Computed values

At the GFN1-xTB (tight binding) level, tetragonal GeSi3 [P-4m2] shows a conventional cell volume of 90.23 Å³, a number of formula units Z of 1 and a volume per atom of 22.56 Å³.
According to SevenNet-0 (machine-learned potential), rhombohedral Pb7S3SeTe3 [R3m] has a volume of the conventional unit cell (hexagonal axes) of 1299 Å³ and a number of formula units Z of 3.
At the r2SCAN meta-GGA level, CrMn2Fe6 [C2/m] shows a unit cell volume (18 atoms) of 221.6 Å³.
At the revPBE+D3(BJ) level, In2SeS [P-3m1] shows a unit cell volume of 221.3 Å³ and a number of formula units Z of 2.
According to HSE06+D3, Hg3AsSe4Br [P63mc] has a unit cell volume (18 atoms) of 472.5 Å³ and a volume per atom of 26.25 Å³.
According to DFT (PBEsol), hexagonal CeAgGe [P63mc] has a unit cell volume of 128.9 Å³ and a number of formula units Z of 2.
According to r2SCAN meta-GGA, tetragonal Ba2HfSe4 [I4/mmm] has a unit cell volume of 437.7 Å³, a number of atoms in the cell of 14 and a volume per atom of 31.26 Å³.
At the r2SCAN meta-GGA level, CaLa2TiO6 [P21/c] shows a cell volume V of 271.6 Å³, a number of formula units Z of 2 and a volume per atom of 13.58 Å³.
According to DFT-LDA, tetragonal GaB4P4Sb [I-4] has a unit-cell volume of 275.5 Å³, a number of atoms in the cell of 20 and a volume per atom of 13.78 Å³.
According to HSE06+D3, LiPO2 [P21/m] has a conventional cell volume (8 atoms) of 93.03 Å³.
According to MACE-MPA-0 (machine-learned potential), rhombohedral LuGaAl2O6 [R3] has a cell volume (hexagonal axes) of 299.8 Å³, a number of formula units Z of 3 and a volume per atom of 9.994 Å³.
According to r2SCAN meta-GGA, orthorhombic ScNiP [Pnma] has a unit-cell volume of 166.0 Å³, a number of atoms in the cell of 12 and a volume per atom of 13.83 Å³.
At the SevenNet-0 (machine-learned potential) level, tetragonal Ni2B [I4/mcm] shows a unit cell volume of 105.4 Å³ and a number of formula units Z of 4.
At the MACE-MPA-0+D3(BJ) (machine-learned potential) level, LuTaO4 [Cmmm] shows a unit cell volume of 153.0 Å³, a number of atoms in the cell of 12 and a volume per atom of 12.75 Å³.
According to HSE06 hybrid DFT, tetragonal TiPd4Ge3 [I4/mmm] has a cell volume of 244.7 Å³ and a number of atoms in the cell of 16.
According to r2SCAN meta-GGA, Sc3InN4 [Pm-3m] has a conventional cell volume of 93.76 Å³, a number of atoms in the cell of 8 and a volume per atom of 11.72 Å³.
At the r2SCAN meta-GGA level, DyMo2Ga4 [I4/mmm] shows a unit-cell volume (14 atoms) of 234.2 Å³ and a volume per atom of 16.73 Å³.
At the DFT-LDA level, PdGa [P213] shows a unit cell volume of 113.0 Å³ and a number of atoms in the cell of 8.
According to r2SCAN+rVV10, Zn2SiO4-I has a cell volume V (hexagonal axes, Z = 18) of 1551 Å³ and a volume per atom of 12.31 Å³.
At the rev-vdW-DF2 level, orthorhombic Br4ICl3 [Imm2] shows a cell volume of 483.0 Å³, a number of atoms in the cell of 16 and a volume per atom of 30.18 Å³.
At the DFT (PBEsol) level, tetragonal TiNb9 [P4/mmm] shows a unit cell volume of 173.6 Å³, a number of atoms in the cell of 10 and a volume per atom of 17.36 Å³.
At the r2SCAN meta-GGA level, orthorhombic Sr2Nb2O7 [Cmc21] shows a unit cell volume (44 atoms) of 611.8 Å³.
According to DFT-LDA, monoclinic Li2SrSnTeSe3 [Cm] has a unit cell volume of 403.5 Å³, a number of formula units Z of 2 and a volume per atom of 25.22 Å³.
At the DFT (PBE) level, orthorhombic PdNi [Pmmn] shows a unit cell volume of 53.21 Å³ and a number of atoms in the cell of 4.
According to SevenNet-0 (machine-learned potential), C15 MgZn2 [Fd-3m] has a volume of the conventional unit cell of 404.7 Å³ and a number of atoms in the cell of 24.
At the r2SCAN meta-GGA level, ErMo2Al4 [I4/mmm] shows a volume of the unit cell (Z = 2) of 238.1 Å³.
At the r2SCAN meta-GGA level, trigonal KPa(AsO4)2 [P-3m1] shows a unit cell volume (Z = 1) of 207.8 Å³ and a volume per atom of 17.32 Å³.
According to SevenNet-0 (machine-learned potential), Ba5SrZrO8 [Immm] has a cell volume (30 atoms) of 623.8 Å³.
According to rVV10, C10H10Br4N2Pt [C2/m] has a unit cell volume (Z = 2) of 684.0 Å³.
At the HSE06 hybrid DFT level, MgAu2Al [P4/mmm] shows a conventional cell volume (Z = 1) of 67.65 Å³.
According to GFN1-xTB (tight binding), monoclinic Si4GeSn3 [Pm] has a unit cell volume of 200.5 Å³ and a number of formula units Z of 1.
According to PET-OMat-S (machine-learned potential), rhombohedral CdGaAsSe [R3m] has a conventional cell volume (hexagonal axes) of 319.6 Å³ and a number of formula units Z of 3.